Calculated properties

[optB88-vdW] PtMoSe3Te (space group P3m1): cell volume (6 atoms) = 139.5 Å³
[r2SCAN] Hf₃Ti₂Si₃ (space group P6₃/mcm, hexagonal): cell volume = 271.0 Å³, number of atoms in the cell = 16, volume per atom = 16.94 Å³
[r2SCAN+rVV10] potassium hexabromoosmate (space group P2₁/c, monoclinic): cell volume = 533.5 Å³, number of formula units Z = 2, volume per atom = 29.64 Å³
[SevenNet-0 (machine-learned potential)] MgLaAg₂Zn₂ (space group P3̄m1, trigonal): cell volume = 127.1 Å³, number of atoms in the cell = 6
[r2SCAN] Mg₅AgGa₄ (space group P4/mmm, tetragonal): cell volume = 185.1 Å³, number of atoms in the cell = 10
[PET-MAD-S 1.6 (machine-learned potential)] RbSc₂Br₇ (space group Cmmm, orthorhombic): cell volume = 635.3 Å³, number of formula units Z = 2
[r2SCAN] Ag₂Cu₃Al₃ (space group C2/m, monoclinic): cell volume = 227.9 Å³, number of atoms in the cell = 16
[r2SCAN] zincblende gallium nitride (space group F4̄3m, cubic): cell volume = 90.96 Å³, number of formula units Z = 4
[PET-OMAD-S (machine-learned potential)] In₂Se₃S₂ (space group Cm, monoclinic): cell volume = 351.8 Å³, number of formula units Z = 2, volume per atom = 25.13 Å³
[r2SCAN] CsAuGa (space group Cmce, orthorhombic): cell volume = 940.1 Å³, number of atoms in the cell = 24
[PBEsol] Lu₃BiO₃ (space group C2/m, monoclinic): cell volume = 485.0 Å³, number of atoms in the cell = 28, volume per atom = 17.32 Å³
[MACE-MPA-0 (machine-learned potential)] Cd2Ni5Zn5 (space group P-3m1): cell volume (12 atoms) = 175.4 Å³, volume per atom = 14.61 Å³